Simulation summary

## CrMoI₂Cl₄ (Fdd2)
r²SCAN+U+rVV10 results
density ρ: 3.95 g/cm3